Calculated properties

Mg2Pt5AsP (P4mm, tetragonal)
functional: DFT (LDA)
unit cell volume: 140.7 Å³
number of atoms in the cell: 9
volume per atom: 15.63 Å³

BaPtO3 (C2/m, monoclinic)
functional: DFT-r2SCAN
unit cell volume (20 atoms): 308.2 Å³

Sr4PbTe5 (I4/mmm, tetragonal)
functional: DFT-r2SCAN
unit cell volume: 745.3 Å³
number of atoms in the cell: 20
volume per atom: 37.26 Å³

Au2Cd3 (P-3m1)
functional: DFT-r2SCAN
unit cell volume (5 atoms): 106.2 Å³
volume per atom: 21.23 Å³

Cu6SnTa6SiO22 (R-3, rhombohedral)
functional: r²SCAN+U
unit cell volume (hexagonal axes): 1216 Å³
number of atoms in the cell: 108

Hf2TiSe3Te3 (P3m1)
functional: r²SCAN+rVV10
unit cell volume (9 atoms): 242.9 Å³

TlYS2 (R-3m, rhombohedral)
functional: WC
unit cell volume (hexagonal axes): 300.9 Å³
number of atoms in the cell: 12
volume per atom: 25.07 Å³

Cu2Co2Al7 (C2/m)
functional: PET-OMat-S (machine-learned potential)
unit cell volume: 301.6 Å³
number of formula units Z: 2
volume per atom: 13.71 Å³

BaIr2P2 (I4/mmm, tetragonal)
functional: DFT-PBEsol
unit cell volume (10 atoms): 194.3 Å³
volume per atom: 19.43 Å³

Ag2GeSiS4 (Pmn21, orthorhombic)
functional: DFT-r2SCAN
unit cell volume (16 atoms): 348.3 Å³

Ag2HfO3 (P31m, trigonal)
functional: DFT-r2SCAN
unit cell volume (12 atoms): 182.2 Å³
volume per atom: 15.18 Å³

γ′-Fe4N
functional: rVV10
unit cell volume: 55.20 Å³
number of formula units Z: 1